Crystal & Space group & Method & Result \\
\hline
Mg$_4$IrAg$_3$ & P4/mmm, tetragonal & r2SCAN meta-GGA & resistivity–mean free path product along the worst axis 17.4 ×10⁻¹⁶ Ω m² \\
TaNiS3 & P21/m & r²SCAN+rVV10 & elastic stiffness C46 1.3 GPa \\
Rb$_3$SbSe$_3$ & P2$_1$3, cubic & r2SCAN meta-GGA & K$_0$ 13 GPa \\
C$_{24}$H$_{32}$Cl$_2$N$_8$O$_2$Pt & P$\bar{1}$, triclinic & r²SCAN+rVV10 & calculated direct band gap 2.62 eV; calculated fundamental gap including spin–orbit effects 2.38 eV \\